TiPd2O6 (P-31m); r²SCAN; unit cell volume: 93.42 Å³; number of atoms in the cell: 9
ScAlO3 perovskite (Pnma); r²SCAN; volume of the unit cell (Z = 4): 185.6 Å³
NaTbP2S6 (P-1); r²SCAN; volume of the unit cell (Z = 2): 455.2 Å³; volume per atom: 22.76 Å³
Li (Fm-3m); SevenNet-0 (machine-learned potential); unit cell volume (4 atoms): 80.61 Å³
Ba5Bi2O2 (P4/mmm); PBEsol; volume of the unit cell: 298.2 Å³; number of formula units Z: 1
lead aluminate (PbAl2O4) (Ama2); r²SCAN+rVV10; unit cell volume: 389.5 Å³; number of atoms in the cell: 28; volume per atom: 13.91 Å³
GaAlNP (Pmm2); SevenNet-l3i5 (machine-learned potential); unit cell volume: 60.78 Å³; number of atoms in the cell: 4
Ga4AlNAs4 (R3m); PBEsol; volume of the conventional unit cell (hexagonal axes): 608.6 Å³; number of formula units Z: 3
MgReN2 (P63/mmc); r²SCAN; unit-cell volume (Z = 2): 77.84 Å³
SrSnN2 (I-42d); HSE06; unit-cell volume: 271.5 Å³; number of atoms in the cell: 16; volume per atom: 16.97 Å³
Be3TeSe2 (P3m1); r²SCAN+rVV10; cell volume (Z = 1): 112.9 Å³; volume per atom: 18.82 Å³
Ga4SnS7 (Pc); RPBE; unit cell volume: 623.5 Å³; number of formula units Z: 2